At the DFT (PBEsol) level, NiAgBi4 (P4/mmm) shows a unit cell volume (Z = 1) of 155.3 Å³.
At the MACE-MPA-0 (machine-learned potential) level, monoclinic Rb4HClBr2 (No. 10) shows a unit cell volume of 296.6 Å³ and a number of formula units Z of 1.
According to DFT (PBEsol), trigonal Cd2HgTe3 (No. 156) has a unit cell volume of 205.7 Å³ and a number of atoms in the cell of 6.
At the PBEsol+U level, tetragonal AgCu2VSe4 (No. 111) shows a unit cell volume of 187.7 Å³ and a number of atoms in the cell of 8.
At the OFR2 level, cubic TiRhAs (No. 216) shows a unit cell volume (Z = 4) of 198.8 Å³ and a volume per atom of 16.57 Å³.
According to SevenNet-l3i5 (machine-learned potential), triclinic HfSn2GeO8 (No. 2) has a unit cell volume (12 atoms) of 142.9 Å³.
According to DFT (PBEsol), BaAu2Si (P63/mmc) has a unit cell volume of 191.5 Å³ and a number of formula units Z of 2.
According to r2SCAN meta-GGA, monoclinic LaSc3O6 (No. 14) has a unit cell volume (Z = 8) of 1031 Å³.